First-principles data

chalcopyrite-type BeSiP$_{2}$ by DFT (PBEsol) -> unit-cell volume 263.7 Å³, number of formula units Z 4
Si$_{16}$BC$_{14}$N (#111) by r2SCAN meta-GGA -> conventional cell volume (Z = 1) 332.8 Å³
V3Mo2Ru (P4/mmm) by MS0 -> unit-cell volume 83.92 Å³, number of atoms in the cell 6, volume per atom 13.99 Å³
Sn (Pm-3n) by HSE06 hybrid DFT -> unit cell volume 221.3 Å³, number of atoms in the cell 8
Sr$_{2}$GeS$_{4}$ (#70) by DFT (PBEsol) -> unit cell volume (56 atoms) 1525 Å³
V$_{3}$TiC (#62) by r2SCAN meta-GGA -> unit cell volume (Z = 4) 240.4 Å³
SnYKBr$_{6}$ (#163) by r2SCAN+rVV10 -> unit cell volume (Z = 2) 650.0 Å³
In$_{2}$Ag$_{3}$Au$_{4}$ (#12) by r2SCAN meta-GGA -> conventional cell volume 329.0 Å³, number of formula units Z 2, volume per atom 18.28 Å³